Na2CdSiO4 (space group Pmn2_1, orthorhombic) was studied in r2SCAN, where its formation energy from the elements equals -2.21 eV atom⁻¹.
Cs3Pt2 (space group R-3c, rhombohedral) was studied in r2SCAN+rVV10, where its formation energy from the elements equals -0.12 eV atom⁻¹.
platinum triiodide (space group C2/c, monoclinic) was studied in r2SCAN+rVV10, where its formation energy from the elements equals -0.18 eV atom⁻¹. In experiments on Pt2I6 (phase not stated), the formation enthalpy is -168 kJ/mol.
NiPtBe2 (space group Fm-3m) was studied in PBE, where its formation energy from the elements equals -0.64 eV atom⁻¹.
Cu2S (space group Fm-3m) was studied in r2SCAN, where its formation energy from the elements equals -0.12 eV atom⁻¹. When Cu2S (phase not stated) is measured, the formation enthalpy is -79.5 kJ/mol.
Within r2SCAN+rVV10, Li2MgSn (space group F-43m, cubic) is found to have a formation energy from the elements of -0.40 eV atom⁻¹.
Within r2SCAN+rVV10, TlAg2GaTe4 (space group I-4, tetragonal) is found to have a formation energy from the elements of -0.21 eV atom⁻¹.
titanium(IV) sulfide (space group P-3m1, trigonal) was studied in PBE+D3(BJ), where its formation energy from the elements equals -1.43 eV atom⁻¹. Experiment gives it a formation enthalpy of -407.1 kJ/mol (hexagonal, 298 K).
LaIr2Al2B (space group P4/mmm, tetragonal) was studied in r2SCAN+rVV10, where its formation energy from the elements equals -0.71 eV atom⁻¹.
Hg2SeTe (space group R-3m, rhombohedral) was studied in PBEsol, where its formation energy from the elements equals -0.07 eV atom⁻¹.
Zr2Zn3Ga3 (space group Fmmm, orthorhombic) was studied in r2SCAN, where its formation energy from the elements equals -0.51 eV atom⁻¹.
Within PET-OMat-S (machine-learned potential), Ta2Ag (space group P-3m1) is found to have a formation energy from the elements of 0.38 eV atom⁻¹.
LuScW2N6 (space group Pc, monoclinic) was studied in r2SCAN, where its formation energy from the elements equals -1.13 eV atom⁻¹.
Within r2SCAN, Y3Zn11 (space group Immm, orthorhombic) is found to have a formation energy from the elements of -0.38 eV atom⁻¹.
Zr2SnO6 (space group P312, trigonal) was studied in r2SCAN, where its formation energy from the elements equals -2.96 eV atom⁻¹.
Within r2SCAN, TlU2Se6 (space group Immm) is found to have a formation energy from the elements of -1.19 eV atom⁻¹.